We ran r2SCAN meta-GGA on Ce4US5 in I4/m and found that its energy above the convex hull is 12 meV per atom, its atomisation energy per atom is 5.83 eV atom⁻¹, its DOS at the Fermi level is 0.85 per eV per atom, its band-structure Sommerfeld coefficient γ_band is 20.0 mJ/(mol K²), its density is 6.64 g/cm³ and its SOC-corrected formation energy is -2.206 eV atom⁻¹.

We ran r2SCAN meta-GGA on ZrMn10Si2 in P21 and found that its energy above the convex hull is 78 meV per atom, its atomisation energy per atom is 3.83 eV atom⁻¹, its DOS at the Fermi level is 0.62 per eV per atom, its band-structure Sommerfeld coefficient γ_band is 19.1 mJ/(mol K²) and its density is 6.40 g/cm³.

We ran r2SCAN meta-GGA on V2Rh2C in R-3m and found that its energy above the convex hull is 79 meV per atom, its atomisation energy per atom is 6.02 eV atom⁻¹, its DOS at the Fermi level is 0.63 per eV per atom, its band-structure Sommerfeld coefficient γ_band is 7.40 mJ/(mol K²) and its density is 8.96 g/cm³.

When Sr3Rh8B6 in Fmmm is calculated with r2SCAN meta-GGA, the energy above the convex hull is 0.0 meV per atom, the atomisation energy per atom is 5.69 eV atom⁻¹, the DOS at the Fermi level is 0.27 per eV per atom, the band-structure Sommerfeld coefficient γ_band is 11.1 mJ/(mol K²) and the density is 8.05 g/cm³.

When Tl2USbTe4 in P2/m is calculated with r²SCAN+rVV10, the energy above the convex hull is 36 meV per atom, the atomisation energy per atom is 3.47 eV atom⁻¹, the DOS at the Fermi level is 0.06 per eV per atom, the band-structure Sommerfeld coefficient γ_band is 1.04 mJ/(mol K²), the density is 7.61 g/cm³ and the SOC-corrected formation energy is -0.479 eV atom⁻¹.

When Tl2CrCl4 in I4/mmm is calculated with r²SCAN+U+rVV10, the energy above the convex hull is 23 meV per atom, the DOS at the Fermi level is 0.10 per eV per atom, the band-structure Sommerfeld coefficient γ_band is 1.68 mJ/(mol K²), the density is 5.25 g/cm³ and the SOC-corrected formation energy is -1.185 eV atom⁻¹.

We ran r²SCAN+rVV10 on TiTeS in R-3m and found that its energy above the convex hull is 20 meV per atom, its atomisation energy per atom is 4.68 eV atom⁻¹, its DOS at the Fermi level is 0.30 per eV per atom, its band-structure Sommerfeld coefficient γ_band is 2.10 mJ/(mol K²), its density is 4.84 g/cm³ and its SOC-corrected formation energy is -1.182 eV atom⁻¹.

When Nb3Fe8Pt in P3m1 is calculated with r2SCAN meta-GGA, the energy above the convex hull is 68 meV per atom, the atomisation energy per atom is 5.28 eV atom⁻¹, the DOS at the Fermi level is 1.02 per eV per atom, the band-structure Sommerfeld coefficient γ_band is 28.9 mJ/(mol K²), the density is 9.50 g/cm³ and the SOC-corrected formation energy is -0.085 eV atom⁻¹.